First-principles data

cubic Cd3ZnTe4 (space group P-43m, No. 215) by HSEsol -> calculated band gap 1.64 eV
tetragonal Ni4Pd3Pt (space group I4/mmm, No. 139) by HSE -> calculated band gap 0.00 eV
Pb2ZrO5 (space group P21/m) by r2SCAN+rVV10 -> calculated band gap 1.44 eV
NbIrPb (space group F-43m) by r2SCANh -> calculated band gap 1.46 eV
cubic MgScPdNi (space group F-43m, No. 216) by LDA -> calculated band gap 0.00 eV
monoclinic Er2O2Te (space group C2/c, No. 15) by TASK (remark: 4f levels left out) -> calculated band gap 2.59 eV
orthorhombic BaMnF5 (space group P212121, No. 19) by HSE -> calculated band gap 3.75 eV
monoclinic Pd2CrTe4 (space group C2/m, No. 12), ferromagnetic alignment by r²SCAN -> calculated band gap 0.00 eV
monoclinic AlInP2 (space group Cm, No. 8) by HSE -> calculated band gap 2.37 eV; vs experiment: Al0.5In0.5P (alloy, F-43m): smallest direct gap = 2.61 eV (film, 6e+17 carriers per cm³, p-type cladding layer in laser structure, photoreflectance)
CuBi3O6 (space group P2/m) by GGA-PBEsol -> calculated band gap 0.60 eV
Y2ZnIn, thin film exposing the (110) face, thickness: approx. 8 Å by HSE -> calculated band gap 0.00 eV
rhombohedral Ba3SmInS6 (space group R-3c, No. 167) by HSE (remark: 4f levels left out) -> calculated band gap 3.41 eV
tetragonal Mn2IrRh2PtAl2 (space group P-4m2, No. 115), ordered P-4m2 structure with 100% unlike-atom pairs by PBEsol+DMFT -> calculated band gap 0.00 eV
cubic CsRb2P (space group Fm-3m, No. 225), lattice parameters set to CsRb2As values by HSE12s -> calculated band gap 1.23 eV
orthorhombic Sc2BiTe (space group Pbcm, No. 57) by r2SCAN+rVV10 -> calculated band gap 0.00 eV
C18H38Cl4CrO4Zn2 (space group P-1) by HSE -> calculated band gap 3.64 eV